Compound & Symmetry & Case & Method & Remark & Result \\
\hline
Ca3Al2Ge4 & C2/m & - & DFT (r2SCAN) & - & nearest-neighbour Ge–Ge distance 2.42 Å; minimum aluminum–germanium bond distance d$_{min}$ 2.56 Å; minimum calcium–germanium bond distance d$_{min}$ 3.01 Å \\
M-SbOF & - & 121Sb Mössbauer parameters & r2SCAN+rVV10 & - & site-averaged isomer shift δ$_{IS}$ (rel. to InSb) -5.09 mm/s \\
ScHf$_{2}$Rh & Immm & - & DFT (r2SCAN) & - & ε′(633 nm) -2.2; imaginary part of the dielectric function at 633 nm 21 \\
La$_{2}$NiRu & P2$_{1}$/m & - & DFT (r2SCAN) & - & ⟨V$_{Bader}$⟩(La) 23.7 Å^3; ⟨V$_{Bader}$⟩(Ni) 20.2 Å^3; ⟨V$_{Bader}$⟩(Ru) 25.0 Å^3 \\
weberite-type Sm$_{3}$TaO$_{7}$ & C222$_{1}$ & at 300 K & DFT (r2SCAN) & - & median heat-carrier MFP 41 nm; v$_{median}$ of heat-carrying phonons 2.8 km s⁻¹; median lifetime of heat-carrying phonons 15 ps \\
Re (0001)/Lu$_{2}$Sn$_{2}$O$_{7}$ (110) contact & - & - & r2SCAN+rVV10 with HSE06 band edges & this method failed a lab check: a barrier's change between two metals on one substrate & Schottky barrier height for electrons 0.802 eV; Schottky barrier height for holes 3.65 eV \\
SnCd6S3Se4 & R3m & - & PET-OMAD-S (machine-learned potential) & - & elastic stiffness coefficient c$_{44}$ 34.46 GPa; Poisson's ratio from the Hill-averaged bulk and shear moduli 0.316; longitudinal wave velocity of the polycrystalline aggregate 4.051 km s⁻¹; polycrystalline transverse sound velocity 2.100 km s⁻¹; Θ$_{D}$ (elastic) 250.8 K \\
LiVO(PO$_{4}$)·2H$_{2}$O & Cmce & - & r2SCAN+U & - & on-site magnetic moment m_V 0.71 μB \\
K$_{2}$AgRhH$_{6}$ & P$\bar{3}$m1 & - & WC & - & K$_{0}$ 26 GPa \\
Ag$_{3}$AuF$_{12}$ & P$\bar{1}$ & - & DFT (r2SCAN) & - & modulus of rigidity (G) 10.7 GPa; elastic modulus 27.8 GPa; Poisson's coefficient ν 0.30; crystal density 5.39 g/cm^3; bulk modulus −V(∂P/∂V) 19.9 GPa; A$_{U}$ 5.4 \\
BaMg$_{5}$Si$_{3}$ & Cmcm & - & r2SCAN + spin-orbit coupling & The undoped crystal's own electrons and holes change the coefficient by 10 μV/K or more up to 10¹⁹ per cm³ at 300 K, up to 10²⁰ at 600 K and up to 10²⁰ at 900 K, and the second set's often at heavier doping and lower temperature too. Those values, of which some even have their sign reversed, hang on the overlap, and on giving electrons and holes the same relaxation time. r2SCAN can close a real gap. HSE06 gives these bands a gap of 0.07 eV & conductivity-to-relaxation-time ratio (undoped, c direction, 300 K) 1.7 ×10¹⁸ per Ω m s; conductivity-to-relaxation-time ratio (undoped, c direction, 600 K) 4.1 ×10¹⁸ per Ω m s; conductivity-to-relaxation-time ratio (undoped, c direction, 900 K) 6.9 ×10¹⁸ per Ω m s \\
LaIr$_{2}$SnGe & P4/nmm & substitutional In impurity at the Ge site (InGe), 1 in 8 & DFT (r2SCAN) & - & ΔE$_{sub}$ 0.82 eV \\
CaNiRuB$_{2}$ & I$\bar{4}$m2 & - & DFT (r2SCAN) & - & calcium 3d density of states at the Fermi energy per eV per calcium atom 0.099; nickel 3d density of states at the Fermi energy per eV per nickel atom 0.16; ruthenium 4d density of states at the Fermi energy per eV per ruthenium atom 0.10; boron 2p density of states at the Fermi energy per eV per boron atom 0.14 \\
BaGa$_{2}$Al$_{2}$ & I4/mmm & - & DFT (r2SCAN) & - & K$_{0}$ 57 GPa \\
Dion–Jacobson RbCa$_{2}$Nb$_{3}$O$_{10}$ & - & - & DFT (r2SCAN) & - & C11 291 GPa; C12 36.0 GPa; C13 46.7 GPa; C33 122 GPa; C44 6.5 GPa; C66 65.1 GPa \\
Ca$_{3}$ZnO$_{4}$ & Pm & - & DFT (PBEsol) & doubtful & hole effective mass (harmonic mean over directions) 1.577 mₑ \\
Sr5V3O12F & P63/m & O on F's site, in the growth that favours it most & r2SCAN with HSE06 band edges & - & defect formation energy at mid-gap 0.71 eV \\
TiIrCoCu & Pmmm & - & DFT-LDA & - & calculated VBM–CBM gap 0.00 eV \\
Zn$_{2}$Al$_{2}$Se$_{5}$ & P2$_{1}$ & - & hybrid DFT (HSE06) & - & calculated minimum direct band gap 3.19 eV \\
Ba$_{2}$GeO$_{4}$ & P2$_{1}$/c & - & DFT (r2SCAN) & - & phonon free energy at 50 K 53 meV/atom; phonon free energy at 100 K 49 meV/atom; phonon free energy at 200 K 34 meV/atom; phonon free energy at 298 K 9 meV/atom; phonon free energy at 600 K -104 meV/atom; phonon free energy at 1000 K -311 meV/atom \\
AcRe$_{2}$O$_{8}$Br & C2/m & - & r2SCAN shifted to the HSE06 gap & - & static index of refraction (electronic only) 1.82; optical dielectric constant 3.32; refractive index at a wavelength of 589 nm 1.87; optical birefringence (λ → ∞) 0.068; birefringence at a wavelength of 589 nm 0.071; V-number 24 \\
trirutile-type MgTa$_{2}$O$_{6}$ & - & Mg on the Ta site (MgTa) & r2SCAN with HSE06 band edges & further charges may be stable & number of unpaired electrons (q = -2) 1; number of unpaired electrons (q = -3) 0.00 \\
Cr on ZnS(110) & - & - & r2SCAN with HSE06 band edges & this method failed a lab check: a barrier's change between two contacts on one III–V crystal; this method failed a lab check: a barrier's change between two nitrides or other such compounds on Si or Ge & Schottky barrier height for electrons 1.30 eV; Schottky barrier height for holes 2.05 eV \\
Na$_{2}$BeF$_{4}$ & P2$_{1}$/c & holes in the valence band & HSE06 + spin-orbit coupling & The holes are so heavy that they may hop rather than move in bands, which the calculation assumes & S at carrier concentration 1e+18 cm⁻³ and T = 900 K 938 μV K⁻¹; S at carrier concentration 1e+19 cm⁻³ and T = 900 K 739 μV K⁻¹; S at carrier concentration 1e+20 cm⁻³ and T = 900 K 541 μV K⁻¹; S at carrier concentration 1e+21 cm⁻³ and T = 900 K 342 μV K⁻¹ \\